* Co1 Cr1 F6 [P2₁/c]: r2SCAN+U total spin moment 0.00 μB per formula unit
* Mn2SeTe [C222]: DFT (r2SCAN) magnetic moment 0.00 μB/formula unit
* H6 Pd1 Sr1 [F4̄3m]: r2SCAN+rVV10 total magnetic moment per formula unit 0.00 μB
* Sr2FeO2F2 [I4/mmm]: HSE03 (remark: another spin order may be lower) net moment per formula unit 4.00 μB